Compound & Space group & System & Functional & Defect formation energy (no ionic relaxation) [eV] & ΔM_tot [Bohr magnetons] \\
\hline
SrGe(PO4)2 & C2/m & neutral O vacancy, site 4i at 0.23 0 0.55, O-rich & DFT (r2SCAN) & 5.00 & 0.0 \\
defect spinel O₈Ti₃Zn₂ & - & neutral missing O atom, Wyckoff position 8c at (0.39, 0.39, 0.39), O-rich limit & DFT (r2SCAN) & 5.76 & 0.0 \\